Computed values

| Crystal | Space group | Functional | Remark | Result |
|---|---|---|---|---|
| orthorhombic In<sub>4</sub>NiLa | #63 | DFT-r2SCAN | - | phonon entropy at 50 K 40.8 J/(mol K); phonon entropy at 100 K 109.2 J/(mol K); phonon entropy at 200 K 200.4 J/(mol K); phonon entropy at 298 K 258.0 J/(mol K); phonon entropy at 600 K 361.2 J/(mol K); phonon entropy at 1000 K 437.4 J/(mol K) |
| Cu<sub>9</sub>In<sub>4</sub> with 6/16 substitution of In atoms by Sb | - | DFT-r2SCAN | it fails the test of stability | volume change relative to the constituent elements -9.90 %; ΔH<sub>f</sub> 0.0577 eV/atom; energy above competing phases 0.12 eV/atom |